Simulation summary

Y6MnSi2S14 (space group P3) | DFT-r2SCAN | stiffness matrix element C15 -1.5 GPa
Cu2ZnSiTeSe3 (space group Cm) | DFT-r2SCAN | stiffness matrix element C11 118 GPa | stiffness matrix element C12 32.9 GPa | stiffness matrix element C13 54.4 GPa | stiffness matrix element C22 110 GPa | stiffness matrix element C23 54.9 GPa | stiffness matrix element C33 91.9 GPa
CdAlCl4 (space group P-1) | r²SCAN+rVV10 | stiffness matrix element C44 4.7 GPa | stiffness matrix element C55 4.4 GPa | stiffness matrix element C66 7.4 GPa | stiffness matrix element C14 0.1 GPa | stiffness matrix element C15 -2.0 GPa | stiffness matrix element C16 0.2 GPa
Ca6Ir7Al16 (space group Fm-3m) | DFT-r2SCAN | stiffness matrix element C11 217 GPa | stiffness matrix element C12 78.1 GPa | stiffness matrix element C44 82.1 GPa
Sn4SeS5 (space group C2/m) | r²SCAN+rVV10 | stiffness matrix element C46 -8.9 GPa
Sc3WMn8 (space group P1) | DFT-r2SCAN | stiffness matrix element C44 67.1 GPa | stiffness matrix element C55 63.3 GPa | stiffness matrix element C66 63.5 GPa | stiffness matrix element C14 9.5 GPa | stiffness matrix element C15 3.2 GPa | stiffness matrix element C16 1.5 GPa
C6H6CdN4 (space group P-1) | r²SCAN+rVV10 | stiffness matrix element C24 0.2 GPa | stiffness matrix element C25 0.6 GPa | stiffness matrix element C26 -0.5 GPa | stiffness matrix element C34 -1.8 GPa | stiffness matrix element C35 3.5 GPa | stiffness matrix element C36 1.8 GPa
Ca6GeO8 (space group Fm-3m) | DFT-r2SCAN | stiffness matrix element C11 222 GPa | stiffness matrix element C12 62.5 GPa | stiffness matrix element C44 72.9 GPa
BiZnO2F (space group P21/m) | r²SCAN+rVV10 | stiffness matrix element C46 -1.0 GPa
SrIn2Ga (space group Amm2) | DFT-r2SCAN (remark: elastically unstable) | stiffness matrix element C44 20.5 GPa | stiffness matrix element C55 -20.4 GPa | stiffness matrix element C66 23.5 GPa
CuSbSe (space group Pmn21) | DFT-r2SCAN | stiffness matrix element C44 31.0 GPa | stiffness matrix element C55 25.1 GPa | stiffness matrix element C66 17.3 GPa
Ni2FeTe3 (space group P21/m) | r²SCAN+rVV10 | stiffness matrix element C44 24.6 GPa | stiffness matrix element C55 18.3 GPa | stiffness matrix element C66 16.4 GPa | stiffness matrix element C15 5.4 GPa | stiffness matrix element C25 1.9 GPa | stiffness matrix element C35 14.9 GPa
Ir4Ag2B3 (space group Amm2) | DFT-r2SCAN | stiffness matrix element C11 492 GPa | stiffness matrix element C12 133 GPa | stiffness matrix element C13 136 GPa | stiffness matrix element C22 451 GPa | stiffness matrix element C23 141 GPa | stiffness matrix element C33 282 GPa
Y2RhCuGa4 (space group Amm2) | DFT-r2SCAN | stiffness matrix element C44 45.6 GPa | stiffness matrix element C55 57.9 GPa | stiffness matrix element C66 92.6 GPa
Fe2Rh4Ir3 (space group C2/m) | DFT-r2SCAN | stiffness matrix element C11 493 GPa | stiffness matrix element C12 209 GPa | stiffness matrix element C13 147 GPa | stiffness matrix element C22 400 GPa | stiffness matrix element C23 217 GPa | stiffness matrix element C33 457 GPa
CuTeF6 (space group P-1) | DFT-r2SCAN | stiffness matrix element C11 37.7 GPa | stiffness matrix element C12 -6.4 GPa | stiffness matrix element C13 19.5 GPa | stiffness matrix element C22 28.3 GPa | stiffness matrix element C23 16.9 GPa | stiffness matrix element C33 61.2 GPa
Ag2FeF5 (space group Immm) | r²SCAN+U | stiffness matrix element C44 8.3 GPa | stiffness matrix element C55 16.3 GPa | stiffness matrix element C66 19.5 GPa
ZrNbP (space group Pnma) | DFT-r2SCAN | stiffness matrix element C11 316 GPa | stiffness matrix element C12 141 GPa | stiffness matrix element C13 87.3 GPa | stiffness matrix element C22 286 GPa | stiffness matrix element C23 113 GPa | stiffness matrix element C33 336 GPa
Sr2Ca6Rh (space group Fm-3m) | DFT-r2SCAN | stiffness matrix element C11 23.6 GPa | stiffness matrix element C12 13.6 GPa | stiffness matrix element C44 13.0 GPa
Sc2Se3 (space group Immm) | DFT-r2SCAN | stiffness matrix element C11 125 GPa | stiffness matrix element C12 24.6 GPa | stiffness matrix element C13 24.3 GPa | stiffness matrix element C22 151 GPa | stiffness matrix element C23 24.9 GPa | stiffness matrix element C33 69.4 GPa
FeNi5 (space group C2/m) | DFT-r2SCAN | stiffness matrix element C44 61.3 GPa | stiffness matrix element C55 133 GPa | stiffness matrix element C66 135 GPa | stiffness matrix element C15 -33.8 GPa | stiffness matrix element C25 21.4 GPa | stiffness matrix element C35 15.9 GPa
CsBiNb2O7 (space group Pmc21) | DFT-r2SCAN | stiffness matrix element C44 67.6 GPa | stiffness matrix element C55 29.6 GPa | stiffness matrix element C66 31.1 GPa
TlTmTe2 (space group R-3m) | r²SCAN+rVV10 | stiffness matrix element C11 67.9 GPa | stiffness matrix element C12 18.0 GPa | stiffness matrix element C13 26.0 GPa | stiffness matrix element C33 61.6 GPa | stiffness matrix element C44 30.4 GPa | stiffness matrix element C14 13.0 GPa
La3Mg7Cu4 (space group C2/m) | DFT-r2SCAN | stiffness matrix element C44 24.4 GPa | stiffness matrix element C55 8.6 GPa | stiffness matrix element C66 12.4 GPa | stiffness matrix element C15 -6.3 GPa | stiffness matrix element C25 -2.6 GPa | stiffness matrix element C35 3.9 GPa